{"formula": "Sn5C4Ge", "sg": "Imm2", "xc": "LDA", "unit-cell volume (20 atoms) [Å³]": 342.5}
{"formula": "SrWS4", "sg": "I41/a", "xc": "PBEsol", "cell volume V (24 atoms) [Å³]": 607.2}
{"formula": "AuInCl4", "sg": "C2/m", "xc": "PBE+D3(BJ)", "cell volume (12 atoms) [Å³]": 308.3}
{"formula": "B1 ScP", "xc": "PBE", "cell volume V [Å³]": 149.8, "number of atoms in the cell": 8}
{"formula": "LaInN2", "sg": "P4/mmm", "xc": "MACE-MPA-0 (machine-learned potential)", "unit cell volume [Å³]": 64.67, "number of formula units Z": 1}
{"formula": "Zr2MnRh", "sg": "Cmmm", "xc": "MACE-MPA-0 (machine-learned potential)", "cell volume (16 atoms) [Å³]": 273.5}
{"formula": "CuMnOSe", "sg": "Pc", "xc": "r²SCAN+rVV10", "volume of the unit cell (Z = 20) [Å³]": 1278}
{"formula": "spinel CdAl2O4", "sg": "Fd-3m", "xc": "WC", "cell volume (Z = 8) [Å³]": 593.5, "volume per atom [Å³]": 10.60}